We ran DFT-r2SCAN on Ta5Nb4W (P4/mmm, No. 123) and found that its λ at the reflectance dip is 560 nm and its reflectivity at the dip is 45 %.